Bi3InTe6 (space group P3m1, trigonal), no spin | r2SCAN+rVV10 | density: 7.03 g/cm³ | cohesive energy: 2.82 eV/atom
PbCN2 (space group Pnma) | r2SCAN+rVV10 | energy above hull: 53 meV/atom | cohesive energy: 5.07 eV/atom | density: 6.61 g/cm³ | formation energy with spin-orbit coupling: 0.099 eV/atom; vs experiment: density 6.6 g/cm³ (293 K)
AlNiTi2 (space group P4/mmm, tetragonal) | r2SCAN meta-GGA | field gradient Vzz (Ti): 0.76 ×10²¹ V/m² | field gradient's asymmetry (Ti): 0.00 | quadrupole coupling size (Ti): 4.56 MHz | highest NQR line (Ti): 0.976 MHz | field gradient Vzz (Ni): -3.99 ×10²¹ V/m² | field gradient's asymmetry (Ni): 0.00
FLiMgO (space group P4/mmm, tetragonal) | HSEsol | computed band gap: 7.36 eV
D8m W5Si3(110) contact to cubic CsBr(110) | r2SCAN+rVV10 with HSE06 band edges (remark: this method failed a lab check: a barrier's change between two metals on one substrate) | electron barrier: 1.74 eV | hole barrier: 3.83 eV
Ag3Pd2Sn (space group C2, monoclinic), at 5 GPa | HSE06 hybrid DFT | volume: 16.5 Å³/atom
PoO2 (space group Pbca) | r2SCAN meta-GGA | net magnetic moment: 0.00 μB/atom
ClCuIn2S3 (space group R-3m, rhombohedral) | r2SCAN meta-GGA | energy above hull: 16 meV/atom | cohesive energy: 3.49 eV/atom | density: 4.64 g/cm³
stannite copper zinc germanium sulfide (space group I-42m, tetragonal), vacancy on the Cu sublattice | r2SCAN with HSE06 band edges | transition level above valence band (0/-1): 0.09 eV | transition level below conduction band (0/-1): 1.55 eV
CuMnS4 (space group P21/c, monoclinic) | r2SCAN meta-GGA | elastic constant (C44): 42.3 GPa | elastic constant (C55): 44.0 GPa | elastic constant (C66): 44.6 GPa | elastic constant (C15): 7.5 GPa | elastic constant (C25): -3.1 GPa | elastic constant (C35): -5.0 GPa
EuO8Tc2 (space group P-3m1, trigonal) | r2SCAN+rVV10 | magnetisation: 0.47 T | spin polarisation at Fermi level: 96 %
beta-copper pyrovanadate (space group C2/c, monoclinic) | r2SCAN+U | nearest neighbours (V–O): 1.65 Å | nearest neighbours (Cu–O): 1.92 Å
AlB2LiO5 (space group C2/c, monoclinic), at 300 K | r2SCAN meta-GGA | frequency below which heat is carried in 100 nm grains (50%): 63 cm-1
P2S2Se (space group R-3m) | DFT-LDA | formation energy: -0.17 eV/atom
rock salt yttrium bismuthide (space group Fm-3m, cubic), conduction-band electrons | HSE06 + spin-orbit coupling | Seebeck coefficient at 300 K (doping 1e+18 per cm³): -7 μV/K | Seebeck coefficient at 300 K (doping 1e+19 per cm³): -7 μV/K | Seebeck coefficient at 300 K (doping 1e+20 per cm³): -7 μV/K | Seebeck coefficient at 300 K (doping 1e+21 per cm³): -8 μV/K
B1 MgO(100) on matlockite-type PbBrF(001) | r2SCAN+rVV10 with HSE06 band edges | valence offset (film less substrate): 1.29 eV | conduction offset (film less substrate): 4.72 eV